Calculated properties

Within r²SCAN, orthorhombic caesium dihydrogen arsenate is found to have a largest clamped film e31f of 0.11 C/m² and a largest harvesting figure of 0.27 GPa.